Simulation summary

GaSi3C3N in Pm, (010) surface by DFT (r2SCAN) → specific surface energy 2.69 J/m^2
Mg₈Au₃Sn₂ intermetallic in Cmmm, No. 65, (010) surface plane, 20.5 Å film by PET-MAD-S 1.6 (machine-learned potential) → specific surface energy 0.79 J/m^2